Pd<sub>3</sub>AuSb<sub>6</sub>Te<sub>2</sub> [R-3, #148]
functional: DFT-r2SCAN
η of the EFG at Pd: 0.99
magnitude of the Pd quadrupole coupling constant: 41.7 MHz
Pd NQR frequency ν<sub>NQR</sub> (highest line): 11.1 MHz
principal component of the electric field gradient at the antimony site: 6.03 ×10²¹ V/m²
η of the EFG at Sb: 0.95

PuNi3-type ThFe<sub>3</sub>
functional: DFT-r2SCAN
magnetic moment per atom: 1.63 μB/atom
experiment: saturation moment per atom = 1.03 μB (PuNi3 type, 0 K)

copper aluminum dioxide [R3m, #160]
functional: MACE-MPA-0 (machine-learned potential)
formation energy from the elements: -1.79 eV atom⁻¹

BaAg<sub>2</sub>SnSe<sub>4</sub> [Ama2, #40]
functional: r²SCAN+rVV10
average QTAIM atomic volume of Ag: 22.7 Å3
average QTAIM atomic volume of Ba: 28.0 Å3
average QTAIM atomic volume of Sn: 21.2 Å3
average QTAIM atomic volume of Se: 33.1 Å3

YRu<sub>2</sub>B<sub>2</sub> [Fddd, #70]
functional: DFT-r2SCAN
worst-axis resistivity scaling figure of merit ρ<sub>0</sub> × λ: 59.3 ×10⁻¹⁶ Ω m²

C<sub>6</sub>H<sub>3</sub>Li<sub>2</sub>N<sub>3</sub>O<sub>7</sub> [P2<sub>1</sub>, #4]
functional: r²SCAN+rVV10
elastic constant C<sub>44</sub>: 6.5 GPa
elastic constant C<sub>55</sub>: 15.7 GPa
elastic constant C<sub>66</sub>: 5.5 GPa
elastic constant C<sub>15</sub>: -4.7 GPa
elastic constant C<sub>25</sub>: 5.7 GPa
elastic constant C<sub>35</sub>: -6.7 GPa

NbPd<sub>6</sub>Au [P4/mmm, #123], (100) surface plane, 4 Pd termination above NbPd<sub>2</sub>Au and, on the other side, NbPd<sub>2</sub>Au termination above 4 Pd
functional: DFT-r2SCAN
surface energy averaged over both terminations: 1.87 J/m²
mean surface stress (f<sub>xx</sub> + f<sub>yy</sub>)/2 (tension positive): 2.3 N/m

orthorhombic perovskite lanthanum indium oxide, native lanthanum interstitial (La<sub>i</sub>)
functional: DFT-HSE06
remark: further charges may be stable
E(+2/+1) - E<sub>VBM</sub>: 3.04 eV
E<sub>CBM</sub> - E(+2/+1): 1.26 eV

Ca<sub>3</sub>Cu<sub>2</sub>Ge<sub>3</sub> [Cmcm, #63]
functional: DFT-r2SCAN
bare intraband plasma frequency ħω_p: 3.37 eV
lowest unscreened intraband plasma energy over electric-field directions: 2.79 eV
energy of the lowest plasmon mode: 13.95 eV
fraction of incident sunlight absorbed by an opaque specimen: 52 %
luminous transmittance of a 10 nm thick film: 26 %
width of the hyperbolic frequency range: 0.00 eV

Np3As4 [I-43d]
functional: DFT-r2SCAN
ħω_p: 1.34 eV
Fermi-surface rms average of v<sub>F</sub>: 1.54 ×10⁵ m/s
ρ<sub>0λ</sub> product: 45.6 ×10⁻¹⁶ Ω m²

Ba4Mg3Ag [P4/mmm]
functional: DFT-r2SCAN
B<sub>0</sub>: 18 GPa

BaPb<sub>2</sub>BrF<sub>5</sub> [P4/nmm, #129]
functional: DFT-r2SCAN
per-axis rms displacement of Ba atoms from equilibrium at 0 K: 0.040 angstrom
per-axis rms displacement of Pb atoms from equilibrium at 0 K: 0.036 angstrom
per-axis rms displacement of Br atoms from equilibrium at 0 K: 0.058 angstrom
per-axis rms displacement of F atoms from equilibrium at 0 K: 0.068 angstrom